Calculated properties

Calculations on L12 Cu3Al with DFT-r2SCAN yield a unit cell volume (Z = 1) of 48.28 Å³.
With MACE-MPA-0+D3(BJ) (machine-learned potential), we obtain for trigonal TiSiC2 (space group P3m1) a cell volume (Z = 2) of 93.23 Å³.
With DFT (LDA), we obtain for monoclinic Ti4SiGe3 (space group Cm) a unit-cell volume of 238.1 Å³, a number of formula units Z of 2 and a volume per atom of 14.88 Å³.
Calculations on C15 SrPd2 with DFT-PBEsol yield a conventional cell volume (Z = 8) of 470.2 Å³.
With DFT-PBEsol, we obtain for monoclinic CuScBiCrO6 (space group Cm) (remark: doubtful) a unit cell volume (Z = 2) of 225.4 Å³ and a volume per atom of 11.27 Å³.
Calculations on niobium trisulphide-I with r2SCAN+rVV10 yield a cell volume V (Z = 4) of 307.4 Å³.
With MACE-MPA-0 (machine-learned potential), we obtain for cubic LaBaAlTiO6 (space group F-43m) a unit-cell volume of 482.4 Å³, a number of formula units Z of 4 and a volume per atom of 12.06 Å³.
Calculations on cubic Rb2BiTaO6 (space group Fm-3m) with DFT-HSE06 yield a unit cell volume (40 atoms) of 551.6 Å³.
With PET-OMat-S (machine-learned potential), we obtain for tetragonal MnTiCu (space group P4/nmm) a conventional cell volume (6 atoms) of 82.72 Å³.
With revTPSS, we obtain for triclinic Y15Ag16GaSe32 (space group P1) a conventional cell volume of 1546 Å³ and a number of formula units Z of 1.
With DFT-PBEsol, we obtain for orthorhombic BaLuO2I (space group Cmcm) a unit cell volume of 477.7 Å³ and a number of formula units Z of 4.
With DFT-r2SCAN, we obtain for orthorhombic MgZn3Se2Te2 (space group Cmm2) a conventional cell volume of 425.4 Å³ and a number of formula units Z of 2.
With DFT-HSE06, we obtain for Au3Sn2In (space group P-6m2) a cell volume (Z = 1) of 136.6 Å³.
Calculations on SnHf2O6 (space group C222) with MACE-MPA-0 (machine-learned potential) yield a volume of the conventional unit cell (18 atoms) of 444.3 Å³.
With DFT-PBEsol, we obtain for cubic OsRhAl2 (space group Fm-3m) a conventional cell volume of 213.2 Å³ and a number of atoms in the cell of 16.
With PET-OMat-S (machine-learned potential), we obtain for tetragonal MoCo3Pt4 (space group I4/mmm) a unit-cell volume of 222.0 Å³, a number of formula units Z of 2 and a volume per atom of 13.87 Å³.